Crystal	Symmetry	Case	Theory	Remark	Result
orthorhombic W2O11P2	#62	Cu in an interstitial position (Cu_i)	r2SCAN with HSE06 band edges	further charges may be stable	no. of unpaired electrons for defect charge +2 1; no. of unpaired electrons for defect charge +1 0.00; no. of unpaired electrons for defect charge 0 1
Sr3In2P4	Pnnm	O on P's site, site 4g at 0.24 0.57 0	r2SCAN+rVV10 with HSE06 band edges	-	no. of unpaired electrons for defect charge +1 0.00; no. of unpaired electrons for defect charge 0 1; no. of unpaired electrons for defect charge -1 0.00
monoclinic W2InCuO8	#15	F-on-O substitution (F_O), crystallographic site 8f, atomic coordinates (0.13, 0.32, 0.1)	r2SCAN with HSE06 band edges	-	no. of unpaired electrons for defect charge +1 0.00; no. of unpaired electrons for defect charge 0 1; no. of unpaired electrons for defect charge -1 0.00
hexagonal ScYO3	#185	O self-interstitial (O_i)	r2SCAN with HSE06 band edges	-	no. of unpaired electrons for defect charge +1 1; no. of unpaired electrons for defect charge 0 0.00; no. of unpaired electrons for defect charge -2 0.00
monoclinic ordered Mg0.5Hg0.5Se	#8	Hg vacancy defect (Vac_Hg), on the 2a site, fractional coordinates 0.75, 0, 0.24	r2SCAN+rVV10 with HSE06 band edges	-	no. of unpaired electrons for defect charge +2 0.00; no. of unpaired electrons for defect charge -1 1; no. of unpaired electrons for defect charge -2 0.00
tetragonal garnet CaGeO3	-	Cl-on-O substitution (Cl_O), crystallographic site 16f, atomic coordinates (0.07, 0.33, 0.03)	r2SCAN with HSE06 band edges	-	no. of unpaired electrons for defect charge +1 0.00; no. of unpaired electrons for defect charge 0 1; no. of unpaired electrons for defect charge -1 0.00
Be2GeSiAs4	I-4	Be vacancy, site 2a at 0 0 0	r2SCAN with HSE06 band edges	further charges may be stable	no. of unpaired electrons for defect charge -1 1; no. of unpaired electrons for defect charge -2 0.00
orthorhombic Sn2Ca5As6	#55	Co-on-Sn substitution (Co_Sn)	r2SCAN+rVV10 with HSE06 band edges	-	no. of unpaired electrons for defect charge -2 3
trigonal AlSiP	#156	O-on-P substitution (O_P), 1b position, fractional coordinates 1/3, 2/3, 0.09	r2SCAN with HSE06 band edges	-	no. of unpaired electrons for defect charge +1 0.00; no. of unpaired electrons for defect charge 0 1
SrCu2O4	I41/a	interstitial H	r2SCAN with HSE06 band edges	-	no. of unpaired electrons for defect charge +1 0.00; no. of unpaired electrons for defect charge 0 1
monoclinic CdCu2GeTeS3	#8	H in an interstitial position (H_i)	r2SCAN with HSE06 band edges	-	no. of unpaired electrons for defect charge +1 0.00; no. of unpaired electrons for defect charge 0 1
zincblende GaAs	#216	Pd-on-Ga substitution (Pd_Ga)	r2SCAN with HSE06 band edges	-	no. of unpaired electrons for defect charge 0 1; no. of unpaired electrons for defect charge -2 1
chalcopyrite MgGeP2	-	Ge vacancy defect (Vac_Ge)	r2SCAN with HSE06 band edges	further charges may be stable	no. of unpaired electrons for defect charge +2 0.00; no. of unpaired electrons for defect charge +1 1; no. of unpaired electrons for defect charge 0 0.00; no. of unpaired electrons for defect charge -2 0.00
trigonal Mg4Bi2O9	#165	N-on-O substitution (N_O), 6f site at (0.3, 0, 0.25)	r2SCAN with HSE06 band edges	-	no. of unpaired electrons for defect charge +3 2; no. of unpaired electrons for defect charge +2 1; no. of unpaired electrons for defect charge +1 0.00; no. of unpaired electrons for defect charge 0 1; no. of unpaired electrons for defect charge -1 0.00
rhombohedral Ca3SiO5	-	Al-on-Si substitution (Al_Si), on the 3a site, fractional coordinates 0, 0, 0.66	r2SCAN with HSE06 band edges	further charges may be stable; The perfect crystal gains by a distortion that a defect or a carrier set off in another calculation, so it is probably unstable at 0 K, and these numbers are for the undistorted form	no. of unpaired electrons for defect charge 0 1; no. of unpaired electrons for defect charge -1 0.00
Ba2ScSbO6	Fm-3m	Mg on Sc's site	r2SCAN with HSE06 band edges	further charges may be stable	no. of unpaired electrons for defect charge 0 1; no. of unpaired electrons for defect charge -1 0.00
rhombohedral Ga4HgSb4Te	#160	Te vacancy defect (Vac_Te)	r2SCAN+rVV10 with HSE06 band edges	-	no. of unpaired electrons for defect charge 0 0.00; no. of unpaired electrons for defect charge -1 1; no. of unpaired electrons for defect charge -2 0.00
defect chalcopyrite Al2CdTe4	-	In-on-Cd substitution (In_Cd)	r2SCAN+rVV10 with HSE06 band edges	-	no. of unpaired electrons for defect charge +1 0.00; no. of unpaired electrons for defect charge 0 1; no. of unpaired electrons for defect charge -1 0.00
triclinic C11H16Cl3N5Pd	#2	C vacancy defect (Vac_C), lattice site 2i, frac. coords [0.05, 0.22, 0.07]	r2SCAN+rVV10 with HSE06 band edges	further charges may be stable	no. of unpaired electrons for defect charge 0 0.00; no. of unpaired electrons for defect charge -1 1; no. of unpaired electrons for defect charge -2 0.00
Na2CuH3	Cmce	interstitial H	r2SCAN with HSE06 band edges	-	no. of unpaired electrons for defect charge +1 0.00; no. of unpaired electrons for defect charge 0 1; no. of unpaired electrons for defect charge -1 0.00
monoclinic HfAs8O18	#15	C-on-O substitution (C_O), crystallographic site 8f, atomic coordinates (0.05, 0.46, 0.15)	r2SCAN with HSE06 band edges	-	no. of unpaired electrons for defect charge +4 0.00; no. of unpaired electrons for defect charge +2 0.00; no. of unpaired electrons for defect charge +1 1; no. of unpaired electrons for defect charge 0 0.00; no. of unpaired electrons for defect charge -2 0.00
hexagonal SnCuLa3Se7	#173	Sb-on-Sn substitution (Sb_Sn)	r2SCAN+rVV10 with HSE06 band edges	-	no. of unpaired electrons for defect charge +1 0.00; no. of unpaired electrons for defect charge 0 1; no. of unpaired electrons for defect charge -1 0.00
rhombohedral Ta4Na2O11	#167	N-on-O substitution (N_O), 18e site (0.75, 0, 0.25)	r2SCAN with HSE06 band edges	further charges may be stable	no. of unpaired electrons for defect charge +3 0.00; no. of unpaired electrons for defect charge +2 1; no. of unpaired electrons for defect charge +1 0.00; no. of unpaired electrons for defect charge -1 0.00
KSrF3	Pmmn	Sr vacancy	r2SCAN with HSE06 band edges	By its imaginary polar vibration the perfect crystal would distort at 0 K, and these numbers are for the undistorted form	no. of unpaired electrons for defect charge -1 1; no. of unpaired electrons for defect charge -2 0.00
cubic TiSrO3	-	W-on-Sr substitution (W_Sr)	r2SCAN with HSE06 band edges	further charges may be stable; The perfect crystal gains by a distortion that a defect or a carrier set off in another calculation, so it is probably unstable at 0 K, and these numbers are for the undistorted form	no. of unpaired electrons for defect charge +4 0.00; no. of unpaired electrons for defect charge +3 1; no. of unpaired electrons for defect charge +2 2
tetragonal Sn2PtRuTa2	#122	N-on-Sn substitution (N_Sn)	r2SCAN with HSE06 band edges	-	no. of unpaired electrons for defect charge +1 0.00; no. of unpaired electrons for defect charge 0 1; no. of unpaired electrons for defect charge -1 0.00; no. of unpaired electrons for defect charge -2 1; no. of unpaired electrons for defect charge -3 0.00
tetragonal AlGa2Sb3	#119	Ga vacancy defect (Vac_Ga)	r2SCAN+rVV10 with HSE06 band edges	-	no. of unpaired electrons for defect charge -1 0.00; no. of unpaired electrons for defect charge -2 1; no. of unpaired electrons for defect charge -3 0.00
monoclinic Ga3LaCaS7	#4	N-on-S substitution (N_S), on the 2a site, fractional coordinates 0.3, 0.62, 0.73	r2SCAN with HSE06 band edges	further charges may be stable	no. of unpaired electrons for defect charge 0 1; no. of unpaired electrons for defect charge -1 0.00
triclinic GeAt4O12	#2	H in an interstitial position (H_i)	r2SCAN with HSE06 band edges	-	no. of unpaired electrons for defect charge +1 0.00; no. of unpaired electrons for defect charge 0 1; no. of unpaired electrons for defect charge -1 0.00
orthorhombic CaSrSi	#62	Si vacancy defect (Vac_Si)	r2SCAN with HSE06 band edges	further charges may be stable	no. of unpaired electrons for defect charge +2 0.00; no. of unpaired electrons for defect charge +1 1
Ca5Bi3F	I4/mcm	Bi on F's site	r2SCAN+rVV10 with HSE06 band edges	further charges may be stable	no. of unpaired electrons for defect charge 0 0.00; no. of unpaired electrons for defect charge -1 1
T2-MgAl2C2	P-3m1	interstitial C	r2SCAN with HSE06 band edges	-	no. of unpaired electrons for defect charge +2 0.00; no. of unpaired electrons for defect charge +1 1; no. of unpaired electrons for defect charge 0 2; no. of unpaired electrons for defect charge -1 1; no. of unpaired electrons for defect charge -2 0.00